Computed values

crystal	symmetry	functional	remark	calculated direct band gap [eV]
monoclinic Br2PtTe	P21/m	rVV10	-	1.141
tetragonal HfO10Ta2W	P4mm	DD-RSH-CAM	-	4.530
rhombohedral CoF6Mn	R-3	DFT (r2SCAN)	-	0.876
tetragonal Cd2S4Si	I-42m	DD-r2SCANH	-	4.372
monoclinic GaN3Sc2	P21/m	M06-2X	-	4.739
triclinic C24H15F6O8PS8	P-1	revM06	doubtful	1.214
orthorhombic B2GaIn4N7	Imm2	r2SCAN+rVV10	-	0.591
Zn2OCl2	Fddd	hybrid DFT (HSE06)	-	4.082